First-principles data

Compound; Symmetry; Theory; Result
HfCrB2; Amm2; r2SCAN meta-GGA; "C44 185 GPa; C55 188 GPa; C66 216 GPa"
lithium scandium tetrafluoride (LiScF4); I41/a; r2SCAN meta-GGA; "C11 163 GPa; C12 63.5 GPa; C13 67.8 GPa; C33 184 GPa; C44 38.2 GPa; C66 16.3 GPa"
CrWO3; P21/c; r2SCAN+U; "C44 81.3 GPa; C55 52.6 GPa; C66 99.5 GPa; C15 41.3 GPa; C25 -5.7 GPa; C35 -22.6 GPa"
SrCr2O4; P21/m; r2SCAN+U; "C11 293 GPa; C12 64.2 GPa; C13 87.9 GPa; C22 323 GPa; C23 83.2 GPa; C33 256 GPa"
iron difluoride (FeF2); C2/m; r2SCAN+U; C46 1.0 GPa
Y4PdAg3; Pmm2; r2SCAN meta-GGA; "C11 86.6 GPa; C12 55.4 GPa; C13 56.7 GPa; C22 106 GPa; C23 64.0 GPa; C33 113 GPa"
MnGa2MoO6; C2/c; r2SCAN+U; "C11 250 GPa; C12 131 GPa; C13 125 GPa; C22 230 GPa; C23 126 GPa; C33 284 GPa"
SbSe2; R-3m; r2SCAN+rVV10; "C11 82.3 GPa; C12 39.8 GPa; C13 15.0 GPa; C33 31.2 GPa; C44 7.4 GPa; C14 -2.5 GPa"